Calculated properties

## Sc/H-terminated diamond (100) contact
r²SCAN with HSE06 band edges results
remark: this method failed its lab check
n-type SBH: 4.42 eV
p-type SBH: 0.87 eV